DFT results

B5AlP4As2 (space group P3m1)
functional: r²SCAN
volume of the conventional unit cell: 164.1 Å³
number of atoms in the cell: 12

TlBOF2 (space group Pnma)
functional: PBE
unit cell volume: 312.8 Å³
number of formula units Z: 4